Computed values

At the r2SCAN+rVV10 level, Zn3AsICl2 [Pm] shows an average Bader volume of Zn of 15.5 Å3, an average Bader volume of As of 30.6 Å3, an average Bader volume of I of 42.8 Å3 and an average Bader volume of Cl of 31.7 Å3.
At the DFT (r2SCAN) level, Sr3NaSbO6 [R-3c] shows an average Bader volume of Na of 8.0 Å3, an average Bader volume of Sr of 16.8 Å3, an average Bader volume of Sb of 8.9 Å3 and an average Bader volume of O of 15.4 Å3.
At the DFT (r2SCAN) level, Ag3BS4 [Pmn21] shows an average Bader volume of Ag of 19.6 Å3, an average Bader volume of B of 3.5 Å3 and an average Bader volume of S of 22.8 Å3.
According to DFT (r2SCAN), Sr2CuAuP2 [P-6m2] has an average Bader volume of Sr of 18.3 Å3, an average Bader volume of Cu of 18.0 Å3, an average Bader volume of Au of 25.4 Å3 and an average Bader volume of P of 26.1 Å3.
According to r2SCAN+U, NiNaHP2O7 [P-1] has an average Bader volume of Na of 8.7 Å3, an average Bader volume of Ni of 9.0 Å3, an average Bader volume of H of 1.1 Å3, an average Bader volume of P of 2.8 Å3 and an average Bader volume of O of 14.6 Å3.
At the DFT (r2SCAN) level, Al2Ru2Sc [P4/mbm] shows an average Bader volume of Sc of 10.9 Å3, an average Bader volume of Ru of 25.4 Å3 and an average Bader volume of Al of 7.0 Å3.
According to r2SCAN+rVV10, Pu2LaCs3Te6 [C2/m] has an average Bader volume of Cs of 40.9 Å3, an average Bader volume of La of 24.0 Å3, an average Bader volume of Pu of 23.9 Å3 and an average Bader volume of Te of 50.5 Å3.
According to DFT (r2SCAN), Y3Ni4Zn4 [Immm] has an average Bader volume of Y of 15.4 Å3, an average Bader volume of Ni of 18.4 Å3 and an average Bader volume of Zn of 16.3 Å3.
At the DFT (r2SCAN) level, CaCuGe3 [I4mm] shows an average Bader volume of Ca of 14.3 Å3, an average Bader volume of Cu of 16.0 Å3 and an average Bader volume of Ge of 21.6 Å3.
At the DFT (r2SCAN) level, TiCoPd [C2/m] shows an average Bader volume of Ti of 9.7 Å3, an average Bader volume of Co of 13.8 Å3 and an average Bader volume of Pd of 18.2 Å3.
At the DFT (r2SCAN) level, MgTiCu4Zn2 [P4/mmm] shows an average Bader volume of Mg of 5.4 Å3, an average Bader volume of Ti of 10.1 Å3, an average Bader volume of Cu of 15.7 Å3 and an average Bader volume of Zn of 14.3 Å3.
At the DFT (r2SCAN) level, Zn4NiBa [Immm] shows an average Bader volume of Ba of 30.1 Å3, an average Bader volume of Ni of 12.9 Å3 and an average Bader volume of Zn of 20.5 Å3.
According to DFT (r2SCAN), Zn8Cu4Ca [I4/mmm] has an average Bader volume of Ca of 13.0 Å3, an average Bader volume of Cu of 13.8 Å3 and an average Bader volume of Zn of 14.8 Å3.
At the DFT (r2SCAN) level, Fe3Pd3Pt2 [Pmmm] shows an average Bader volume of Fe of 10.4 Å3, an average Bader volume of Pd of 15.3 Å3 and an average Bader volume of Pt of 18.1 Å3.
At the DFT (r2SCAN) level, NbScC2 [P63/mmc] shows an average Bader volume of Sc of 9.0 Å3, an average Bader volume of Nb of 11.5 Å3 and an average Bader volume of C of 13.3 Å3.
At the DFT (r2SCAN) level, Al3Pd4Sc [R-3m] shows an average Bader volume of Sc of 9.8 Å3, an average Bader volume of Pd of 21.9 Å3 and an average Bader volume of Al of 7.8 Å3.
According to r2SCAN+U+rVV10, Tl6CoCl8 [R-3m] has an average Bader volume of Tl of 32.1 Å3, an average Bader volume of Co of 11.0 Å3 and an average Bader volume of Cl of 30.4 Å3.
At the DFT (r2SCAN) level, Al3Cu2PdY3 [P-62m] shows an average Bader volume of Y of 16.1 Å3, an average Bader volume of Pd of 30.6 Å3, an average Bader volume of Cu of 24.2 Å3 and an average Bader volume of Al of 15.9 Å3.
According to r2SCAN+rVV10, C17H10N2O4 [P-1] has an average Bader volume of C of 9.5 Å3, an average Bader volume of H of 6.3 Å3, an average Bader volume of O of 18.2 Å3 and an average Bader volume of N of 10.9 Å3.
According to r2SCAN+rVV10, ordered K0.5Li0.5HgCl3 [R-3] has an average Bader volume of K of 21.6 Å3, an average Bader volume of Li of 3.7 Å3, an average Bader volume of Hg of 19.6 Å3 and an average Bader volume of Cl of 30.6 Å3.
At the DFT (r2SCAN) level, ZrLa2O5 [Pnma] shows an average Bader volume of La of 18.9 Å3, an average Bader volume of Zr of 10.7 Å3 and an average Bader volume of O of 15.4 Å3.
At the DFT (r2SCAN) level, Sr3Ba2Ge4 [P21/c] shows an average Bader volume of Ba of 31.9 Å3, an average Bader volume of Sr of 22.2 Å3 and an average Bader volume of Ge of 41.8 Å3.
At the r2SCAN+rVV10 level, C18H28CuN6O10 [P-1] shows an average Bader volume of N of 10.8 Å3, an average Bader volume of H of 4.6 Å3, an average Bader volume of Cu of 10.3 Å3, an average Bader volume of C of 9.4 Å3 and an average Bader volume of O of 17.0 Å3.
According to DFT (r2SCAN), Os2PrB2 [Fddd] has an average Bader volume of Pr of 19.1 Å3, an average Bader volume of Os of 19.3 Å3 and an average Bader volume of B of 9.2 Å3.